Ba2Pt [R-3m]; r2SCAN+rVV10; total DOS at the Fermi energy calculated with SOC 0.45 per eV per atom
(20-1)-oriented Cu2In2SeS3 surface [C2, no. 5], top layer Cu, then Se and, on the other side, top layer S, then In; r2SCAN meta-GGA; average surface energy 0.50 J/m²; average isotropic surface stress (positive = tensile) 0.1 N/m
Sr2BeSi2O7 [P-421m, no. 113]; r2SCAN meta-GGA; total magnetic moment per atom 0.0 Bohr magnetons per atom
(11-1)-oriented AgAlTeS surface [Cc, no. 9], top layer Ag, then S, from the bulk band edges; HSE06 hybrid DFT; VBM depth below vacuum 6.0 eV
Al4CO4 [Cmc21], Br substituting for C, 1 in 6; DFT (PBEsol); calculated largest gap near EF 1.803 eV; calculated HOMO-LUMO gap 0.867 eV
Sc2PbS [R3m, no. 160]; rev-vdW-DF2; total magnetic moment per atom 0.0 Bohr magnetons per atom
Ca2RhNbO6 [P21/c, no. 14]; r2SCAN meta-GGA; energy above the convex hull 0.0 meV/atom; cohesive energy (E_coh) 5.99 eV per atom; density ρ 5.28 g/cc
GeP3 [R-3m, no. 166]; r2SCAN+rVV10 (remark: without LO-TO splitting); highest optical phonon frequency at Γ 421 cm^-1